Simulation summary

At the DFT (PBE) level, T′-La2PdO4 (No. 139) shows a unit cell volume (14 atoms) of 213.2 Å³ and a volume per atom of 15.23 Å³.
At the PET-OMat-S (machine-learned potential) level, HfNbCGe (No. 164) shows a conventional cell volume (Z = 2) of 121.8 Å³.
At the MACE-MPA-0 (machine-learned potential) level, Cd2SnS3 (No. 15) shows a unit cell volume of 534.8 Å³ and a number of atoms in the cell of 24.
At the r2SCAN meta-GGA level, AcRh2Ga2 (No. 129) shows a unit-cell volume (10 atoms) of 196.3 Å³ and a volume per atom of 19.63 Å³.
According to AM05, SrB4O7 (No. 31) has a unit cell volume of 201.8 Å³, a number of formula units Z of 2 and a volume per atom of 8.410 Å³.
At the r2SCAN meta-GGA level, Y9C (No. 194) shows a conventional cell volume (Z = 2) of 610.2 Å³.
At the PET-MAD-S 1.6 (machine-learned potential) level, Fr2AgAuS2 (No. 12) shows a cell volume V (Z = 2) of 432.7 Å³.
At the SevenNet-l3i5+D3(BJ) (machine-learned potential) level, ordered Cd0.4Zn0.6Se (No. 160) shows a volume of the conventional unit cell (hexagonal axes, 30 atoms) of 751.1 Å³.
At the DFT-LDA level, KTlLiRhF6 (No. 216) shows a cell volume of 500.8 Å³ and a number of formula units Z of 4.
According to DFT (PBEsol), In5GaNP4As (No. 146) has a unit cell volume (hexagonal axes) of 824.9 Å³ and a number of atoms in the cell of 36.
At the r2SCAN meta-GGA level, CuGa2AsS2 (No. 119) shows a volume of the conventional unit cell of 239.6 Å³ and a number of formula units Z of 2.
According to DFT (PBEsol), Nb2O5 (No. 59) has a unit-cell volume (Z = 2) of 194.6 Å³.
At the PET-MAD-S 1.6 (machine-learned potential) level, Cu2MoRu (No. 123) shows a cell volume V (Z = 1) of 53.00 Å³.
At the WC level, MgIn2As (No. 8) shows a unit cell volume of 195.5 Å³ and a number of formula units Z of 2.
According to r2SCAN meta-GGA, CsHfF5 (No. 62) has a cell volume V (28 atoms) of 541.2 Å³ and a volume per atom of 19.33 Å³.
According to r2SCAN meta-GGA, La6AlSn (No. 123) has a conventional cell volume (8 atoms) of 253.0 Å³.